Simulation summary

double perovskite La2NiOsO6 by Meep, on r2SCAN with the gap of HSE06 => contrast of the mask's dense lines 99.9 %, mask's difference in best focus between two pitches 15.1 nm